DFT results

1. rhombohedral CsPbF3: r²SCAN (remark: signs depend on the cell's orientation) r51^el -0.20 pm/V, r22^el 0.15 pm/V, r13^el -0.20 pm/V, r33^el -0.86 pm/V
2. Sr2ZnAsP (Cmc21): r2SCAN and r2SCAN+rVV10 (remark: signs depend on the cell's orientation) r42^el -0.47 pm/V, r13^el 0.19 pm/V, r23^el -0.49 pm/V, r51^el 0.19 pm/V, r33^el 1.15 pm/V
3. ordered Ga0.875Al0.125P (F-43m): r²SCAN (remark: signs depend on the cell's orientation) r41^el 1.85 pm/V
4. CuGaCl4 (P-42c): r²SCAN (remark: signs depend on the cell's orientation) r41^el 0.11 pm/V, r63^el 0.12 pm/V
5. Zn2SnSiAs4 (I-4): r²SCAN (remark: signs depend on the cell's orientation) r41^el 3.50 pm/V, r63^el 3.51 pm/V, r51^el 0.66 pm/V, r13^el 0.67 pm/V
6. FeTa2S6 (Cm): r2SCAN and r2SCAN+rVV10 (remark: signs depend on the cell's orientation) r21^el -1.45 pm/V, r62^el -1.45 pm/V, r11^el 1.45 pm/V, r31^el 0.66 pm/V, r33^el -0.58 pm/V, r53^el 0.28 pm/V
7. ZnGa2Te3S (P1): r2SCAN and r2SCAN+rVV10 (remark: signs depend on the cell's orientation) r41^el 4.18 pm/V, r63^el 4.24 pm/V, r52^el 4.13 pm/V, r23^el 0.73 pm/V, r11^el 0.67 pm/V, r51^el -0.39 pm/V
8. Ba3Zn3(TeO6)(PO4)2 (P321): r²SCAN (remark: signs depend on the cell's orientation) r11^el 0.55 pm/V, r41^el 0.00 pm/V
9. Mg2SiO4 (Cmc21): r²SCAN (remark: signs depend on the cell's orientation) r23^el 0.04 pm/V, r13^el 0.09 pm/V, r51^el 0.10 pm/V, r42^el 0.04 pm/V, r33^el 0.02 pm/V
10. MgAl2TeSe3 (P1): r2SCAN and r2SCAN+rVV10 (remark: signs depend on the cell's orientation) r41^el -1.77 pm/V, r52^el -1.78 pm/V, r63^el -1.83 pm/V, r11^el -0.51 pm/V, r53^el -0.51 pm/V, r23^el -0.57 pm/V
11. Mg3MoN4 (Pmn21): r²SCAN (remark: signs depend on the cell's orientation) r13^el -0.80 pm/V, r51^el -0.78 pm/V, r42^el -0.76 pm/V, r23^el -0.82 pm/V, r33^el 0.44 pm/V
12. HgZn3Te4 (Pmn21): r2SCAN and r2SCAN+rVV10 (remark: signs depend on the cell's orientation) r33^el -5.49 pm/V, r13^el 2.30 pm/V, r23^el 2.19 pm/V, r51^el 2.27 pm/V, r42^el 2.13 pm/V
13. LaAg5F8 (I-4m2): r²SCAN (remark: signs depend on the cell's orientation) r13^el 0.49 pm/V, r51^el 0.49 pm/V
14. Rb4CdV5O15Cl (P4): r²SCAN (remark: signs depend on the cell's orientation) r51^el -1.90 pm/V, r13^el -1.48 pm/V, r33^el -0.40 pm/V, r41^el 0.00 pm/V
15. chalcopyrite LiGaTe2 (I-42d): r2SCAN and r2SCAN+rVV10 (remark: signs depend on the cell's orientation) r63^el -4.60 pm/V, r41^el -4.25 pm/V
16. BaGaAlO4 (C2): r²SCAN (remark: signs depend on the cell's orientation) r32^el -0.51 pm/V, r43^el -0.50 pm/V, r61^el 0.19 pm/V, r22^el 0.23 pm/V, r52^el 0.17 pm/V, r41^el 0.16 pm/V